Simulation summary

When Li4Zn4As3P (space group P-43m) is calculated with DFT-PBEsol, the unit-cell volume is 198.1 Å³, the number of atoms in the cell is 12 and the volume per atom is 16.51 Å³.